Simulation summary

formula	symmetry	case	functional	remark	result
Sr2(CN2)Cl2	C2/m	substitutional sulfur on the chlorine site (S_{Cl})	r2SCAN with HSE06 band edges	-	unpaired electrons (charge +1) 0.00; unpaired electrons (charge 0) 1; unpaired electrons (charge -1) 0.00
Hf2SnN	R3m	-	DFT (PBEsol)	-	resistivity times mean free path, ρλ (mean over directions) 12.92 10⁻¹⁶ Ω m²; resistivity times mean free path, ρλ (in the basal plane) 10.09 10⁻¹⁶ Ω m²; resistivity times mean free path, ρλ (along c) 29.54 10⁻¹⁶ Ω m²; Poisson's ratio (Hill average) 0.275; longitudinal speed of sound in a polycrystal 4.716 km/s; transverse speed of sound in a polycrystal 2.627 km/s
CaY3Mn4O12	Pm	-	r2SCAN+U	-	net moment 0.8 μB/atom
YSc3In2N6	P3m1	biaxial ε∥ = +4.5%, (10-10) plane	HISS	without LO-TO splitting	top optical phonon 655 cm-1